First-principles data

With r²SCAN+rVV10, we obtain for LiAgO (space group I4/mmm) a unit cell volume of 311.5 Å³ and a number of formula units Z of 8.
Calculations on SrNbO2N (strontium niobium oxynitride) (space group Pmc21) with r²SCANh yield a volume of the conventional unit cell of 266.0 Å³ and a number of formula units Z of 4.
Calculations on LiVP3O10H (space group C2) with MACE-MPA-0 (machine-learned potential) yield a unit cell volume of 489.5 Å³ and a number of atoms in the cell of 32.
With r2SCAN, we obtain for BaCuO2 (space group P4/mmm) a unit cell volume (4 atoms) of 60.28 Å³.
Calculations on ZnScInSSe3 (space group P1) with WC yield a volume of the conventional unit cell of 180.3 Å³, a number of atoms in the cell of 7 and a volume per atom of 25.75 Å³.
With r2SCAN, we obtain for SrTiO3 (strontium titanium oxide) (space group R3m) a volume of the unit cell (hexagonal axes, Z = 3) of 179.6 Å³.
With PET-MAD-S 1.6 (machine-learned potential), we obtain for ZnS (zinc(II) sulfide) (space group P63mc) a unit cell volume of 626.7 Å³, a number of atoms in the cell of 32 and a volume per atom of 19.58 Å³.
With WC, we obtain for MgAgSb (magnesium silver antimonide) (space group F-43m) a unit cell volume of 278.6 Å³ and a number of atoms in the cell of 12.
With r²SCAN+rVV10, we obtain for C3H7N2O4PS (space group P21/c) a cell volume of 758.9 Å³ and a number of formula units Z of 4.
With HSE06, we obtain for RuN2 (space group Pnnm) a volume of the unit cell of 52.82 Å³ and a number of formula units Z of 2.
With rev-vdW-DF2, we obtain for Ga2NCl (space group P-6m2) a unit cell volume of 163.1 Å³, a number of atoms in the cell of 8 and a volume per atom of 20.38 Å³.
With HSE06, we obtain for CsRb2Ir3Te6 (space group Cm) a volume of the unit cell of 715.3 Å³ and a number of atoms in the cell of 24.
With PBEsol, we obtain for B2 YZn (space group Pm-3m) a unit cell volume of 43.63 Å³, a number of atoms in the cell of 2 and a volume per atom of 21.82 Å³.
Calculations on Ta2WTi (space group P4/mmm) with EAM (force field) yield a cell volume V (Z = 1) of 68.94 Å³ and a volume per atom of 17.23 Å³.
Calculations on CsCl-type CsBr (space group Pm-3m) with PET-MAD-S 1.6 (machine-learned potential) yield a cell volume V of 80.87 Å³ and a number of atoms in the cell of 2.
Calculations on CsCl-type caesium hydride (space group Pm-3m) with PBE yield a conventional cell volume of 57.44 Å³ and a number of atoms in the cell of 2.
Calculations on Pb3Cu8ZnO8 (space group P2/c) with r²SCAN+U yield a cell volume of 580.8 Å³ and a number of formula units Z of 2.
Calculations on Al3VC2P2 (space group P-3m1) with HSE06 yield a cell volume V of 188.3 Å³, a number of atoms in the cell of 16 and a volume per atom of 11.77 Å³.
Calculations on LaCuPdAu (space group Pmmm) with PBEsol yield a conventional cell volume of 76.52 Å³ and a number of formula units Z of 1.
With r²SCAN+D3(BJ), we obtain for Zn4SSe2Te (space group R3m) a unit-cell volume (hexagonal axes) of 550.4 Å³ and a number of formula units Z of 3.
Calculations on 3R-calcium disilicide with r2SCAN yield a unit cell volume (hexagonal axes) of 202.4 Å³ and a number of atoms in the cell of 9.
Calculations on Rb2LiTlI4 (space group P2/m) with r2SCAN yield a unit cell volume (Z = 1) of 345.4 Å³.
With r2SCAN, we obtain for MgAl2S4 (magnesium thioaluminate) (space group I-4) a unit cell volume of 310.0 Å³ and a number of atoms in the cell of 14.
With r2SCAN, we obtain for LaC2 (lanthanum carbide) (space group C2/c) a cell volume V of 207.4 Å³ and a number of atoms in the cell of 12.